Sr2CuB2O6 in C2/m, monoclinic / DFT (r2SCAN) / heat capacity at constant volume (50 K): 35 J/(mol K) / heat capacity at constant volume (100 K): 91 J/(mol K) / heat capacity at constant volume (200 K): 153 J/(mol K) / heat capacity at constant volume (298 K): 188 J/(mol K) / heat capacity at constant volume (600 K): 239 J/(mol K) / heat capacity at constant volume (1000 K): 260 J/(mol K)
Ru2CaKO8 in P-3m1, trigonal / DFT (r2SCAN) / energy above the convex hull: 72 meV atom⁻¹ / cohesive energy of the solid: 4.64 eV/atom / electronic DOS g(EF): 0.72 per eV per atom / unrenormalised electronic heat capacity coefficient: 20.3 mJ/(mol K²) / ρ: 3.03 g/cc
Ti5Sn3Se in P63/mcm / DFT (r2SCAN) / energy above the convex hull: 3 meV atom⁻¹ / cohesive energy of the solid: 4.56 eV/atom / electronic DOS g(EF): 0.55 per eV per atom / unrenormalised electronic heat capacity coefficient: 11.79 mJ/(mol K²) / ρ: 6.77 g/cc / ΔHf (incl. SOC): -0.589 eV/atom
Cu56Ca32B12 amorphous alloy / DFT (r2SCAN) (remark: a learned potential made the glass) / vibrational contribution to the entropy at 300 K: 4.16 k_B per atom / zero-point vibrational energy (ZPVE): 34.4 meV atom⁻¹